Computed values

LiBe2BO3F2 (P1) by the learned potential PET-MAD, at its own relaxed structure and not DFT's -> V$_{atom}$ (MLIP) 11.54 Å³ per atom, MLIP formation energy -3.005 eV atom⁻¹, energy with respect to competing phases using a machine-learning interatomic potential 86 meV/atom